## rhombohedral Cr₄TaC₅ (R3̄m)
PET-OMat-S (machine-learned potential) results
cell volume (hexagonal axes): 273.0 Å³
number of formula units Z: 3
volume per atom: 9.102 Å³

## tetragonal TiCu₂MgS₄ (I4̄)
MS2 results
cell volume (16 atoms): 314.7 Å³
volume per atom: 19.67 Å³

## rhombohedral Ga₄CuCo₂Ir (R3̄m)
r2SCAN results
cell volume (hexagonal axes, 24 atoms): 300.9 Å³

## rutile TiO2 (P42/mnm)
vdW-DF results
cell volume: 65.66 Å³
number of atoms in the cell: 6

## Eu2NiPdZn2Al4 (Amm2)
PBEsol results
cell volume (20 atoms): 369.4 Å³
volume per atom: 18.47 Å³

## monoclinic NdKGeS₄ (P2₁)
r2SCAN+rVV10 results
cell volume: 360.2 Å³
number of atoms in the cell: 14

## NaCl
PET-OMat-S (machine-learned potential) results
cell volume (8 atoms): 184.7 Å³
volume per atom: 23.08 Å³

## orthorhombic WHfN₂ (Imm2)
PBE results
cell volume: 176.5 Å³
number of formula units Z: 4
volume per atom: 11.03 Å³

## monoclinic In₃Ir₂Sr₃ (C2/m)
r2SCAN results
cell volume (Z = 2): 453.6 Å³

## tetragonal SnNb₇ (I4/mmm)
r2SCAN results
cell volume: 295.8 Å³
number of atoms in the cell: 16

## trigonal Zn₂MgSe₃ (P3m1)
PBEsol results
cell volume: 141.1 Å³
number of formula units Z: 1

## tetragonal Zn₂CuNbZr₂ (P4/mmm)
PBE results
cell volume: 103.5 Å³
number of formula units Z: 1
volume per atom: 17.25 Å³

## tetragonal In₂CoTi₅N₂ (I4/mmm)
SevenNet-l3i5 (machine-learned potential) results
remark: not the ground state
cell volume (Z = 2): 285.0 Å³

## monoclinic Ga₂CuAsTe₂ (Cc)
HSE06 results
cell volume (24 atoms): 625.9 Å³
volume per atom: 26.08 Å³

## monoclinic HfSnSi₂O₇ (C2)
r2SCAN results
cell volume (22 atoms): 278.6 Å³

## trigonal Hg₄Cd₂S₅Te (P3)
PBEsol results
cell volume (12 atoms): 319.9 Å³